First-principles data

* CrMn2B6 [Immm]: r2SCAN net moment 0.00 μB per atom
* Na4TiO4 [P-1]: r2SCAN volume 13.9 Å³ per atom
* CuGa3As2Te2 [P-4m2]: MPB, on r2SCAN with the gap of HSE06 (remark: the shortest wavelength that was tried) shortest wavelength at which a waveguide's dispersion is anomalous 1630 nm
* SrIrIn3Ga [Pmma]: r2SCAN absorption of a small sphere in water (400 to 700 nm) 14 μm²/μm³, absorption of a small sphere in water (700 to 1350 nm) 3.5 μm²/μm³
* La5ScMg6 [Cmmm]: r2SCAN electrons per atom (filled shells, La 5d) 2.8, band centre from the Fermi level (filled shells, La 5d) -1.10 eV, electrons per atom (filled shells, La 4f) 0.1, band centre from the Fermi level (filled shells, La 4f) -0.60 eV, electrons per atom (filled shells, Sc 3d) 1.8, band centre from the Fermi level (filled shells, Sc 3d) -0.79 eV
* Li(NH3)I [Cmc21], electrons: r2SCAN + SOC highest power factor over relaxation time (300 K) 2.6 ×10¹⁰ W/(m K² s), highest power factor over relaxation time (600 K) 7.1 ×10¹⁰ W/(m K² s), highest power factor over relaxation time (900 K) 13 ×10¹⁰ W/(m K² s)
* a-SiO2 covered by Co3Os: r2SCAN (remark: a learned potential made the glass) effective work function 4.273 eV, work function of the parted electrode 4.474 eV, unrelaxed work of separation 0.909 J/m²
* I4/mmm NbGa3(001) on P2/c YTaO4(001), fit 3: r2SCAN+rVV10 shortest distance across 2.12 Å, interface dipole 0.139 eV
* FeCo4Ni7 [P-1]: r2SCAN elastic constant (C45) 1.0 GPa, elastic constant (C46) 43.2 GPa, elastic constant (C56) -2.6 GPa
* Ag2PTeSe4 [P1]: r2SCAN+rVV10 states at Fermi level with spin-orbit coupling 0.11 per eV per atom
* monoclinic HfO2, Lu incorporated on the Hf sublattice paired with Al incorporated on the Hf sublattice: HSE06 net spin moment (charge -2) 0 μB
* CoNbO4 [C2/m], (100) face, top layer O, then Nb, from the bulk band edges: r2SCAN+U surface ionization energy 9.75 eV
* NH4NaLi2Lu3Be2F17 [R3]: r2SCAN energy of formation -3.21 eV per atom
* ordered BaTe0.25Se0.75 [Pmmm], holes: HSE06 + SOC Seebeck coefficient at 300 K (doping 1e+18 per cm³) 473 μV/K, Seebeck coefficient at 300 K (doping 1e+19 per cm³) 286 μV/K, Seebeck coefficient at 300 K (doping 1e+20 per cm³) 143 μV/K, Seebeck coefficient at 300 K (doping 1e+21 per cm³) 52 μV/K
* amorphous In0.11Ge0.11Te0.78: r2SCAN+rVV10 (remark: a learned potential made the glass) density 5.639 g/cm³, Young's modulus 20.830 GPa, mean coordination 2.698, mean bond length 2.792 Å, formation energy -0.027 eV/atom
* MgNi4B4 [P42/n]: r2SCAN interband ε2 (0.5 eV) 71, interband ε2 (0.75 eV) 49, interband ε2 (1 eV) 37, interband ε2 (1.25 eV) 25, interband ε2 (1.5 eV) 17, interband ε2 (2 eV) 18
* Na2PtH6 [Fm-3m]: r2SCAN energy of formation -0.44 eV per atom
* C16H14N2O3S [P-1]: r2SCAN+rVV10 mean electron mass 5.20 electron masses
* wadeite-type K2Si4O9: r2SCAN+rVV10 net moment 0.00 μB per atom
* Mn3Pd2Pt3 [Cmmm]: r2SCAN magnetisation 0.40 T, spin polarisation at Fermi level -20 %
* Tb2Pd2Pb [P4/mbm], neutral Pd vacancy, Pd-rich: r2SCAN unrelaxed formation energy 1.66 eV, change of net moment without 4f moments 0.0 μB
* Mn2BeSi3 [I41md]: r2SCAN net moment 0.00 μB per atom
* Gd3Co3Ga [Cmcm]: r2SCAN field gradient Vzz (Ga) 6.13 ×10²¹ V/m², field gradient's asymmetry (Ga) 0.96, quadrupole coupling size (Ga) 25.4 MHz, highest NQR line (Ga) 14.5 MHz
* Fe2Co3 [I4/mmm]: r2SCAN energy of formation -0.18 eV per atom